HSE06 gives ZrNi2As2 (I4/mmm, #139) (remark: doubtful: it includes the strain energy of another functional's geometry) a ΔE_f of -0.6 eV per atom.
r2SCAN predicts that NaCdPO4 (Pnma, #62) has a phonon contribution to the Helmholtz free energy (T = 50 K) of 78 meV per atom, a phonon contribution to the Helmholtz free energy (T = 100 K) of 76 meV per atom, a phonon contribution to the Helmholtz free energy (T = 200 K) of 66 meV per atom, a phonon contribution to the Helmholtz free energy (T = 298 K) of 49 meV per atom, a phonon contribution to the Helmholtz free energy (T = 600 K) of -38 meV per atom and a phonon contribution to the Helmholtz free energy (T = 1000 K) of -206 meV per atom.
r2SCAN predicts that Sc2MoAl2Ga (C2/m, #12) (+3.6% shear, axes [010] and [100]) (remark: without LO-TO splitting) has a highest-frequency Γ mode without LO–TO splitting of 431 cm^-1.
r²SCAN+rVV10 and r²SCAN predicts that Ag(C8H6ON4S)(PF6) (Cm, #8) has a Raman shift of the strongest line of 1079 cm^-1, a percentage of the total Raman spectral area in the strongest line of 11, a Raman scattering efficiency of the most intense mode of 310 ×10⁻⁹ per cm per sr, a Raman efficiency (total) of 3000 ×10⁻⁹ per cm per sr and an average electronic dielectric constant of 3.09.